[r2SCAN+rVV10 shifted to the HSE06 gap] Pb₂CuO₂IBr (Cm): refractive index at long wavelengths = 2.55, electronic permittivity = 6.51, refractive index at 589 nm = 3.03, birefringence at long wavelengths = 0.260, birefringence at 589 nm = 0.753, onset of direct absorption at 1 per μm = 1.84 eV